| formula | symmetry | theory | result |
|---|---|---|---|
| Mg₁₄ZrGa | Amm2 | r2SCAN | E above hull 76 meV atom⁻¹; atomization energy per atom 2.04 eV atom⁻¹; DOS at the Fermi level 0.46 per eV per atom; bare Sommerfeld coefficient 17.3 mJ/(mol K²); mass per unit volume 2.38 g/cc |
| Sc2Mg5Zr | Amm2 | r2SCAN | E above hull 47 meV atom⁻¹; atomization energy per atom 2.79 eV atom⁻¹; DOS at the Fermi level 0.57 per eV per atom; bare Sommerfeld coefficient 10.64 mJ/(mol K²); mass per unit volume 2.78 g/cc |
| Pt₂GaBi | P2₁/m | r2SCAN | E above hull 30 meV atom⁻¹; atomization energy per atom 4.59 eV atom⁻¹; DOS at the Fermi level 0.42 per eV per atom; bare Sommerfeld coefficient 4.00 mJ/(mol K²); mass per unit volume 14.26 g/cc; SOC-corrected formation energy -0.391 eV atom⁻¹ |
| La3Au2Zn3 | Cmcm | r2SCAN | E above hull 38 meV atom⁻¹; atomization energy per atom 3.49 eV atom⁻¹; DOS at the Fermi level 0.79 per eV per atom; bare Sommerfeld coefficient 14.96 mJ/(mol K²); mass per unit volume 8.55 g/cc; SOC-corrected formation energy -0.628 eV atom⁻¹ |
| Cu3Au3Ga2 | R32 | r2SCAN | E above hull 85 meV atom⁻¹; atomization energy per atom 3.50 eV atom⁻¹; DOS at the Fermi level 0.25 per eV per atom; bare Sommerfeld coefficient 4.72 mJ/(mol K²); mass per unit volume 12.76 g/cc; SOC-corrected formation energy -0.057 eV atom⁻¹ |
| Y₃FeCo₈ | R3̄m | r2SCAN | E above hull 60 meV atom⁻¹; atomization energy per atom 4.66 eV atom⁻¹; DOS at the Fermi level 0.98 per eV per atom; bare Sommerfeld coefficient 27.6 mJ/(mol K²); mass per unit volume 7.45 g/cc |
| Ba2Mg15In2 | R-3m | r2SCAN | E above hull 18 meV atom⁻¹; atomization energy per atom 1.95 eV atom⁻¹; DOS at the Fermi level 0.30 per eV per atom; bare Sommerfeld coefficient 13.5 mJ/(mol K²); mass per unit volume 2.89 g/cc |
| Zn12Al17 | I-43m | r2SCAN | E above hull 61 meV atom⁻¹; atomization energy per atom 2.65 eV atom⁻¹; DOS at the Fermi level 0.30 per eV per atom; bare Sommerfeld coefficient 20.3 mJ/(mol K²); mass per unit volume 4.59 g/cc |